Task: estimate the r2SCAN+rVV10 shifted to the HSE06 gap result for Li2NpSnBr8 (lithium neptunium tin bromide) (space group P-1, #2).
Answer: index of refraction at 27° to the b-axis for a wavelength of 589 nm 2.01, index of refraction at 589 nm along a principal axis tilted 29° from a 2.16 and index of refraction at 589 nm for light polarized 5° from the c-axis 2.24

Q: What does r2SCAN shifted to the HSE06 gap give for Li6AsS5At (space group P1)?
A: The n(589 nm, E nearly ⊥ ac) is 2.13, the index of refraction at 589 nm for light polarized 8° from the c-axis is 2.14 and the index of refraction at 589 nm along a principal axis tilted 25° from a is 2.15.

Q: What does r2SCAN shifted to the HSE06 gap give for olivine-type NaHoGeO4?
A: The na(589 nm) is 1.76, the index of refraction for b-polarized light (589 nm) is 1.73 and the n (E ∥ c, λ = 589 nm) is 1.74.

Q: What does r2SCAN shifted to the HSE06 gap give for Cu2ZnGeSe2S2 (space group Fmm2, #42)?
A: The na(589 nm) is 3.09, the index of refraction for b-polarized light (589 nm) is 3.26 and the n (E ∥ c, λ = 589 nm) is 3.47.

Q: What does r2SCAN+rVV10 shifted to the HSE06 gap give for C8H10N8O4Zn2 (space group C2/c, #15)?
A: The index of refraction at 589 nm for light polarized 3° from the c-axis is 1.51, the index of refraction for b-polarized light (589 nm) is 1.58 and the 589 nm index of refraction with vibration direction approximately normal to (100) is 1.66.

Q: What does r2SCAN+U shifted to the HSE06 gap give for Sr2AlVO5 (strontium aluminum vanadium oxide) (space group Ima2, #46)?
A: The na(589 nm) is 1.83, the index of refraction for b-polarized light (589 nm) is 1.99 and the n (E ∥ c, λ = 589 nm) is 1.95.

Task: estimate the r2SCAN+U+rVV10 shifted to the HSE06 gap result for PbVI4 (lead vanadium iodide) (space group C2/m, #12).
Answer: index of refraction at 589 nm along a principal axis tilted 42° from a 2.37, index of refraction for b-polarized light (589 nm) 2.47 and index of refraction at 589 nm for light polarized 11° from the c-axis 2.56

Q: What does r2SCAN shifted to the HSE06 gap give for rubidium rhodizonate (RbC3O3) (space group C2/m, #12)?
A: The index of refraction for b-polarized light (589 nm) is 3.56, the index of refraction at 589 nm for light polarized 24° from the c-axis is 1.59 and the index of refraction at 589 nm along a principal axis tilted 32° from a is 2.12.

Task: estimate the r2SCAN+rVV10 shifted to the HSE06 gap result for Na2CeYSe4 (sodium cerium yttrium selenide) (space group P2/m, #10).
Answer: n(589 nm, E ⊥ ab) 2.16, index of refraction for b-polarized light (589 nm) 2.28 and na(589 nm) 2.29

Q: What does r2SCAN shifted to the HSE06 gap give for LiAsSeS (space group Pm, #6)?
A: The index of refraction for b-polarized light (589 nm) is 3.67, the index of refraction at 589 nm for light polarized 38° from the c-axis is 3.13 and the index of refraction at 589 nm along a principal axis tilted 42° from a is 3.88.

Task: estimate the r2SCAN+rVV10 shifted to the HSE06 gap result for Ba3CaP2Br2 (space group Cm, #8).
Answer: index of refraction for 589 nm light polarized perpendicular to the bc-plane 2.62, index of refraction for b-polarized light (589 nm) 2.77 and n (E ∥ c, λ = 589 nm) 2.77

Q: What does r2SCAN+U+rVV10 shifted to the HSE06 gap give for CsFe2SnBr8 (space group P1)?
A: The index of refraction at 589 nm for light polarized 26° from the c-axis is 2.14, the index of refraction at 589 nm along a principal axis tilted 52° from a is 2.21 and the index of refraction at 31° to the b-axis for a wavelength of 589 nm is 2.37.

Q: What does r2SCAN shifted to the HSE06 gap give for BaGeRuO5 (space group C2/c, #15)?
A: The index of refraction for 589 nm light polarized perpendicular to the bc-plane is 2.18, the index of refraction for b-polarized light (589 nm) is 2.22 and the n (E ∥ c, λ = 589 nm) is 3.72.

Q: What does r2SCAN+rVV10 shifted to the HSE06 gap give for Sn3GeBr8 (space group R-3m, #166)?
A: The n(E ⊥ c) at 589 nm is 2.51 and the n (E ∥ c, λ = 589 nm) is 2.42.

Task: estimate the r2SCAN shifted to the HSE06 gap + SOC result for W3Se2S4 (space group P3m1, #156).
Answer: n(E ⊥ c) at 589 nm 4.39 and n (E ∥ c, λ = 589 nm) 3.03

Task: estimate the r2SCAN shifted to the HSE06 gap result for RbEu(SO4)2 (space group C2/c, #15).
Answer: index of refraction at 589 nm along a principal axis tilted 29° from a 1.65, index of refraction at 589 nm for light polarized 17° from the c-axis 1.73 and index of refraction for b-polarized light (589 nm) 1.75

Task: estimate the r2SCAN shifted to the HSE06 gap result for BaAg2PbF8 (space group I-4).
Answer: n(E ⊥ c) at 589 nm 1.96 and n (E ∥ c, λ = 589 nm) 1.90

Task: estimate the r2SCAN shifted to the HSE06 gap result for Ba2AlAmO5 (barium aluminum americium oxide) (space group P2_1, #4).
Answer: index of refraction at 589 nm along a principal axis tilted 51° from a 1.90, index of refraction for b-polarized light (589 nm) 2.30 and index of refraction at 589 nm for light polarized 24° from the c-axis 2.35

Q: What does r2SCAN+rVV10 shifted to the HSE06 gap give for leiteite zinc metaarsenite?
A: The index of refraction at 589 nm for light polarized 21° from the c-axis is 1.96, the index of refraction for b-polarized light (589 nm) is 1.98 and the index of refraction at 589 nm along a principal axis tilted 20° from a is 2.03.
As measured, it has a refractive index of 1.87 (leiteite, single crystal, at 589 nm, least principal value).

Task: estimate the r2SCAN shifted to the HSE06 gap result for ZnAl2Se2S2 (space group Pm, #6).
Answer: index of refraction for b-polarized light (589 nm) 2.33, index of refraction at 589 nm for light polarized 24° from the c-axis 2.37 and index of refraction at 589 nm along a principal axis tilted 23° from a 2.38

Task: estimate the r2SCAN shifted to the HSE06 gap result for AuGaS2 (gold gallium sulfide) (space group Fdd2, #43).
Answer: na(589 nm) 2.99, index of refraction for b-polarized light (589 nm) 2.59 and n (E ∥ c, λ = 589 nm) 2.68

Task: estimate the r2SCAN+rVV10 shifted to the HSE06 gap result for C14H24FeKN8 (space group I4/m, #87).
Answer: n(E ⊥ c) at 589 nm 1.63 and n (E ∥ c, λ = 589 nm) 1.64

Task: estimate the r2SCAN+rVV10 shifted to the HSE06 gap result for KPbTbCl6 (potassium lead terbium chloride) (space group P-31c, #163).
Answer: n(E ⊥ c) at 589 nm 1.83 and n (E ∥ c, λ = 589 nm) 1.77

Q: What does r2SCAN+rVV10 shifted to the HSE06 gap give for Tl4ErY3S8 (thallium erbium yttrium sulfide) (space group R-3m, #166)?
A: The n(E ⊥ c) at 589 nm is 2.70 and the n (E ∥ c, λ = 589 nm) is 2.81.